GdPt<sub>2</sub>Ge<sub>2</sub> in P4/nmm was studied in PET-OMat-S (machine-learned potential), where its incompressibility equals 124 GPa.